DFT results

MoSi2/Si (110), with W segregated at the interface by DFT-r2SCAN → interfacial energy γ 1.44 J m-2
PtGa2 on AlN(0001) by DFT-r2SCAN → interfacial energy γ 2.06 J m-2